Simulation summary

crystal; symmetry; method; result
Ga5BiAl2O12; R3; SevenNet-l3i5 (machine-learned potential); cell volume (hexagonal axes, Z = 3) 626.8 Å³
CuCdGaTe3; Cm; DFT-HSE06; "cell volume (12 atoms) 360.8 Å³; volume per atom 30.07 Å³"
KNa3Br4; Cmmm; r²SCAN+rVV10; "cell volume 448.0 Å³; number of formula units Z 2; volume per atom 28.00 Å³"
Nb3Ge; P42/n; DFT-r2SCAN; "cell volume 559.7 Å³; number of atoms in the cell 32"